First-principles data

N on O's site in alpha-Zn2V2O7 (C2/c) (site 8f at 0.22 0.27 0.36, in the growth that favours it most) was studied in r2SCAN with HSE06 band edges, where its formation energy with Fermi level in mid gap equals 3.44 eV. tetragonal Mg2HgN2 (magnesium mercury nitride) (I4/mmm) was studied in PET-OMat-S (machine-learned potential), where its lowest optical phonon at the zone centre (negative if imaginary) equals 111.5 cm⁻¹. Within LDA, monoclinic ScSeO3Cl (P21/m) (remark: doubtful: it includes the strain energy of another functional's geometry) is found to have an energy of formation of -2.19 eV/atom. Within r2SCAN+rVV10 with HSE06 band edges, tin monoxide (001) contacted by diplatinum silicide (100) (remark: this method failed a lab check: a barrier's change between two metals on one substrate) is found to have an electron barrier of -0.38 eV and a hole barrier of 0.62 eV.